r2SCAN+rVV10 shifted to the HSE06 gap run on PtNaRbCl6 (P312) finished: long-wavelength refractive index = 1.78, electronic contribution to the dielectric constant = 3.17, index of refraction at 589 nm = 1.84, Δn(λ → ∞) = 0.005, optical anisotropy Δn (589 nm) = 0.008, constringence = 18
r2SCAN+rVV10 shifted to the HSE06 gap run on Ba2TeSe (R3m) finished: long-wavelength refractive index = 2.28, electronic contribution to the dielectric constant = 5.19, index of refraction at 589 nm = 2.44, Δn(λ → ∞) = 0.080, optical anisotropy Δn (589 nm) = 0.106, constringence = 8.9
r2SCAN+U shifted to the HSE06 gap run on SnCoF4 (C2) finished: long-wavelength refractive index = 1.75, electronic contribution to the dielectric constant = 3.07, index of refraction at 589 nm = 1.80, Δn(λ → ∞) = 0.106, optical anisotropy Δn (589 nm) = 0.139, constringence = 22
r2SCAN+rVV10 shifted to the HSE06 gap run on FrPH (P1) finished: long-wavelength refractive index = 1.94, electronic contribution to the dielectric constant = 3.77, index of refraction at 589 nm = 2.06, Δn(λ → ∞) = 0.163, optical anisotropy Δn (589 nm) = 0.208, E_onset (direct absorption, α = 1/μm) = 2.62 eV